GGA-PBE predicts that Ga₆Fe₆Sm (No. 71) has a volume of the conventional unit cell of 374.9 Å³, a number of atoms in the cell of 26 and a volume per atom of 14.42 Å³.
r2SCAN+rVV10 predicts that Ca3PdBi3 (C2/m) has a unit cell volume of 797.4 Å³, a number of formula units Z of 4 and a volume per atom of 28.48 Å³.
PET-OMat-S (machine-learned potential) gives Cd$_{2}$HgZnSe$_{4}$ (Imm2) a conventional cell volume (32 atoms) of 911.2 Å³ and a volume per atom of 28.48 Å³.
r²SCAN predicts that Zr$_{5}$TiIn$_{3}$ (P6$_{3}$/mcm) has a volume of the unit cell (18 atoms) of 395.3 Å³.